formula	symmetry	system	theory	result	observed
Ni9Co2Mn	P4/mmm, no. 123	at 4 GPa	PBEsol+DMFT	max. long-lived d moment (PM state) 3.440 μ_B; maximum equal-time d-shell moment 3.622 μ_B	-
BaAu2Bi2	P21/m	-	r²SCAN+rVV10	bare plasma frequency ω_pl 3.64 eV; r.m.s. Fermi speed 6.65 ×10⁵ m/s; electrical resistivity times electron MFP 27.2 ×10⁻¹⁶ Ω m²; smallest intraband plasma frequency 1.64 eV; ω_p,max 4.34 eV; product of resistivity and electron mean free path along the most favourable axis 19.3 ×10⁻¹⁶ Ω m²	-
BiPbO2F	P3m1, no. 156	-	r²SCAN+rVV10	cohesive energy 4.13 eV atom⁻¹; density ρ 9.36 g cm⁻³; heat of formation with spin-orbit effects included -1.538 eV atom⁻¹	-
LiOH·H2O	C2/m	at 300 K	r²SCAN+rVV10	phonon frequency at 50% of cumulative κ_lat (grain size 100 nm) 108 cm-1; phonon frequency at 90% of cumulative κ_lat (grain size 100 nm) 237 cm-1	-
Fe3Ge	Pm-3m	-	BEEF-vdW	net magnetic moment μ 1.6 μB per atom	saturation moment per atom = 1.65 μB (cubic L1_2 (ε1), 0 K)
GeSb4S7	P2_1/m, no. 11	at 300 K	r²SCAN+rVV10	frequency ω at which the normalized cumulative κ_L reaches 50% 34 cm-1; frequency ω at which the normalized cumulative κ_L reaches 90% 100 cm-1	-
Ba2YbB2O6Cl	P2_1/m, no. 11	at 600 K	DFT (r2SCAN)	third-order force as a percentage of the second-order force for classical thermal displacements 20; percentage contribution of four-phonon processes to the scattering of heat-carrying phonons 20; Wigner coherence term as a percentage of total κ_L 39	-
Sn2BaS4	Pnma, no. 62	(101) slab, outermost layer a half layer of Sn, subsurface 2 S, from the bulk band edges	r²SCAN+rVV10	VBM depth below vacuum 4.8 eV	-